DFT results

We ran GGA-PBEsol on BiCoRh2 (I4/mmm) and found that its magnetocrystalline anisotropy per volume (positive for an easy axis) is 1.804 MJ/m³, its orbital moment of the most magnetic element is 0.157 μB, its Poisson's ratio (Hill average) is 0.338, its longitudinal speed of sound in a polycrystal is 4.629 km/s, its transverse speed of sound in a polycrystal is 2.289 km/s and its elastic Debye temperature is 309.8 K.